DFT results

## In<sub>5</sub>S<sub>7</sub> in C2/m
r2SCAN with the coupling to phonons results
Sommerfeld coefficient γ (r2SCAN, SOC-corrected where applicable): 3.49 mJ/(mol K²)

## zircon-type YbAsO<sub>4</sub>, at 600 K
r2SCAN results
κ<sub>L</sub>: 4.5 W m⁻¹ K⁻¹
k<sub>L</sub> (no isotope scattering): 4.5 W m⁻¹ K⁻¹
lattice thermal conductivity κ<sub>L</sub> for 100 nm grains: 3.5 W m⁻¹ K⁻¹
lattice heat diffusivity: 1.5 mm²/s
C<sub>V</sub>: 2.96 MJ/(m³ K)
heat-capacity-weighted anharmonic linewidth-to-frequency ratio in percent: 3.7

## NaLiMg<sub>2</sub>P<sub>2</sub> in F-43m
r2SCANh results
net spin moment: 0.00 μB/atom

## half-Heusler TaRhSn
r2SCAN results
G-modulus: 76.4 GPa
Young's modulus of elasticity: 201 GPa
Poisson ratio (ν): 0.31
mass density: 11.5 g/cm³
incompressibility K: 181 GPa
A^U: 0.03

## Hf<sub>2</sub>TaSi<sub>2</sub> in P4/mbm
r2SCAN results
electron-phonon resistivity at room temperature along the direction of highest conductivity: 14.81 μΩ·cm

## Ni<sub>3</sub>Bi<sub>2</sub>Se<sub>2</sub> in R-3m
r2SCAN results
DOS at the Fermi level (SOC included): 0.54 per eV per atom

## Ba<sub>2</sub>SnS<sub>3</sub> in P-3m1
PET-OMAD-S (machine-learned potential) results
remark: without LO-TO splitting
maximum zone-center phonon frequency (no LO-TO splitting): 235 cm^-1

## Li<sub>2</sub>PdAl in F-43m
r2SCAN results
net spin moment: 0.00 μB/atom